r2SCAN+U gives triclinic Na₁₂Co₄O(CO₃)₈Cl₃ (P1̄) a ρ of 2.75 g cm⁻³ and an energy relative to the most stable decomposition products of 42 meV/atom.
r2SCAN meta-GGA gives a-Fe₆₈Ta₁₆B₁₆ (remark: a learned potential made the glass) a mass density of 9.680 g cm⁻³, a mean coordination of 12.23, an average bond distance of 2.560 angstrom and a formation energy of 0.045 eV atom⁻¹.
r2SCAN meta-GGA gives Ba2Be2TiO6 (R-3m) a ρ of 5.27 g cm⁻³ and a cohesive energy (E_coh) of 6.14 eV atom⁻¹.
r2SCAN+rVV10 gives cubic TlPF₆ (thallium hexafluorophosphate) (Pa3̄) a ρ of 5.13 g cm⁻³, an energy relative to the most stable decomposition products of -141 meV/atom and a cohesive energy (E_coh) of 4.11 eV atom⁻¹. As measured, TlPF6 (phase not stated) has a density of 4.6 g/cm³ (298 K).
r2SCAN meta-GGA predicts that Ga3BP3Sb (Amm2) has a ρ of 4.522 g cm⁻³, a mean NN distance of 2.274 angstrom, a lattice constant a of 3.827 angstrom, a b-axis length of 7.651 angstrom, a c-axis length of 10.90 angstrom and an average B-site bond length (4 nearest neighbors) of 2.194 angstrom.
r2SCAN+rVV10 gives melt-quenched amorphous Ge₂₆Te₆₇Se₇ (remark: a learned potential made the glass) a mass density of 5.360 g cm⁻³, a Young modulus of 19.749 GPa, a mean coordination of 2.607, an average bond distance of 2.659 angstrom and a formation energy of 0.037 eV atom⁻¹.
r2SCAN meta-GGA gives orthorhombic ZnGaAlO₄ (Imma) a ρ of 5.44 g cm⁻³, an energy relative to the most stable decomposition products of 8 meV/atom and a cohesive energy (E_coh) of 5.20 eV atom⁻¹.
r2SCAN+D4 predicts that wurtzite-stannite Cu2CdGeS4 (Pmn21) has a ρ of 4.68 g cm⁻³ and an energy relative to the most stable decomposition products of -3 meV/atom. In the lab, it shows a density of 4.6 g/cm³ (orthorhombic, calculated from X-ray cell).
a learned potential gives amorphous Ge31Ga12Se43.3Te13.7 a mass density of 4.787 g cm⁻³, an atomic number density ρ0 of 34.921 atoms/nm³ and a mean coordination number ⟨r⟩ of 2.997.
vdW-DF-cx predicts that 3R-molybdenum ditelluride has a ρ of 7.83 g cm⁻³ and an energy relative to the most stable decomposition products of 5 meV/atom. Experimentally, MoTe2 (P63/mmc) has a density of 7.7 g/cm³.
r2SCAN+rVV10 gives melt-quenched amorphous (B₂O₃)₀.₅₈₃(Al₂O₃)₀.₁₅₇(SiO₂)₀.₂₆₁ (remark: a learned potential made the glass) a mass density of 2.175 g cm⁻³, a Young modulus of 44.539 GPa, an average cation coordination of 3.436, an average bond distance of 1.509 angstrom and a formation energy of -2.694 eV atom⁻¹.
r2SCAN meta-GGA gives Th14Hf7TiO44 (P1) a ρ of 9.57 g cm⁻³, an energy relative to the most stable decomposition products of 42 meV/atom and a cohesive energy (E_coh) of 7.88 eV atom⁻¹.
a learned potential gives melt-quenched amorphous (Al₂O₃)₀.₆(SiO₂)₀.₃₃₃(La₂O₃)₀.₀₆₇ a mass density of 3.151 g cm⁻³, an atomic number density ρ0 of 79.856 atoms/nm³ and a mean coordination of the cations of 4.546.
r2SCAN+rVV10 predicts that melt-quenched amorphous (SiO₂)₀.₇₆₅(Al₂O₃)₀.₁₆(Li₂O)₀.₀₇₄ (remark: a learned potential made the glass) has a mass density of 2.42 g cm⁻³.
r2SCAN meta-GGA gives MgCd2V2O8 (P21/c) a ρ of 4.38 g cm⁻³, an energy relative to the most stable decomposition products of 43 meV/atom and a cohesive energy (E_coh) of 5.02 eV atom⁻¹.
r2SCAN meta-GGA predicts that cubic NiFeCr₄S₈ (F4̄3m) has a ρ of 3.98 g cm⁻³.
r2SCAN+rVV10 predicts that melt-quenched amorphous (SnO₂)₀.₈(ZnO)₀.₁₄₇(In₂O₃)₀.₀₅₃ (remark: a learned potential made the glass) has a mass density of 6.63 g cm⁻³.
r2SCAN meta-GGA gives YCu4Al2 (Cmmm) a ρ of 5.99 g cm⁻³, an energy relative to the most stable decomposition products of 135 meV/atom, a cohesive energy (E_coh) of 4.09 eV atom⁻¹ and a density of states at the Fermi level of 0.49 per eV per atom.
r2SCAN meta-GGA gives D022 TaNi₃ a ρ of 12.35 g cm⁻³, an energy relative to the most stable decomposition products of -73 meV/atom, a cohesive energy (E_coh) of 5.82 eV atom⁻¹ and a density of states at the Fermi level of 0.36 per eV per atom.
r2SCAN+rVV10 predicts that rhombohedral HoGeTe₃ (R3̄) has a ρ of 6.20 g cm⁻³ and an energy relative to the most stable decomposition products of 1 meV/atom.
r2SCAN+rVV10 predicts that melt-quenched amorphous Si₀.₉₃Mg₀.₀₇O₀.₂₄₆N₁.₁₂₂ (remark: a learned potential made the glass) has a mass density of 2.93 g cm⁻³.
r2SCAN meta-GGA gives triclinic In₂TaO₅ (P1̄) a ρ of 7.61 g cm⁻³, an energy relative to the most stable decomposition products of 50 meV/atom and a cohesive energy (E_coh) of 5.68 eV atom⁻¹.
DFT (PBEsol) gives Hf2WIn (P4/mmm) a ρ of 13.96 g cm⁻³, a mean NN distance of 2.895 angstrom, a lattice constant a of 3.421 angstrom, a c-axis length of 6.663 angstrom and an average Hf-site bond length (9 nearest neighbors) of 2.948 angstrom.
r2SCAN+rVV10 predicts that tetragonal ordered Mg₀.₅Hg₀.₅Te (I4̄2d) has a ρ of 5.86 g cm⁻³, an energy relative to the most stable decomposition products of 15 meV/atom and a cohesive energy (E_coh) of 2.47 eV atom⁻¹.